Computed values

crystal	space group	theory	result
Zr-Pd-Ga compound Zr₆PdGa	Pm3̄, no. 200	r2SCAN	absorption of a small sphere in water (400 to 700 nm) 16 μm²/μm³; absorption of a small sphere in water (700 to 1350 nm) 3.1 μm²/μm³
Cs2TaAt6	I4/mmm	r2SCAN+rVV10	theoretical least direct gap 0.22 eV; theoretical band gap with spin-orbit coupling 0.12 eV